When BaCaCuGeSi2 (Fmmm) is calculated with r2SCAN meta-GGA, the absorptive part ε_2 of the interband dielectric function averaged from 800 to 2500 nm is 12.
When Sc2VGaC (P4/mmm) is calculated with r2SCAN meta-GGA, the absorptive part ε_2 of the interband dielectric function averaged from 800 to 2500 nm is 18.
When monoclinic Zr2Ni2As3 (C2/m) is calculated with r2SCAN meta-GGA, the absorptive part ε_2 of the interband dielectric function averaged from 800 to 2500 nm is 35.
We ran r2SCAN meta-GGA on tetragonal ScMg4Pd15 (P4/mmm) and found that its absorptive part ε_2 of the interband dielectric function averaged from 800 to 2500 nm is 29.
We ran r2SCAN meta-GGA on orthorhombic Sc4Co3Pt (Pmmm) and found that its absorptive part ε_2 of the interband dielectric function averaged from 800 to 2500 nm is 14.
We ran r2SCAN meta-GGA on Lu5Si3C (P63/mcm) and found that its absorptive part ε_2 of the interband dielectric function averaged from 800 to 2500 nm is 24.
When Cs3Pb4Cl12 (Im-3) is calculated with r2SCAN+rVV10, the absorptive part ε_2 of the interband dielectric function averaged from 800 to 2500 nm is 0.10.
We ran r2SCAN meta-GGA on tetragonal Ta4BP (P4/mcc) and found that its absorptive part ε_2 of the interband dielectric function averaged from 800 to 2500 nm is 43.
We ran r2SCAN meta-GGA on YCuSb2 (P4/nmm) and found that its absorptive part ε_2 of the interband dielectric function averaged from 800 to 2500 nm is 17.
We ran r2SCAN meta-GGA on orthorhombic Sr2NiAuIn4 (Amm2) and found that its absorptive part ε_2 of the interband dielectric function averaged from 800 to 2500 nm is 31.
When SrCu2P4 (Fddd) is calculated with r2SCAN meta-GGA, the absorptive part ε_2 of the interband dielectric function averaged from 800 to 2500 nm is 6.0.
When tetragonal HfFe2Si2 (I4/mmm) is calculated with r2SCAN meta-GGA, the absorptive part ε_2 of the interband dielectric function averaged from 800 to 2500 nm is 38.
When orthorhombic Y2ZnB2 (Cmmm) is calculated with r2SCAN meta-GGA, the absorptive part ε_2 of the interband dielectric function averaged from 800 to 2500 nm is 15.
We ran r2SCAN meta-GGA on monoclinic LaPd3Au9 (C2/m) and found that its absorptive part ε_2 of the interband dielectric function averaged from 800 to 2500 nm is 35.
We ran r2SCAN meta-GGA on tetragonal Sr2Mg3In4Al (P-4m2) and found that its absorptive part ε_2 of the interband dielectric function averaged from 800 to 2500 nm is 24.
We ran r2SCAN meta-GGA on orthorhombic ScZr2Ir (Immm) and found that its absorptive part ε_2 of the interband dielectric function averaged from 800 to 2500 nm is 34.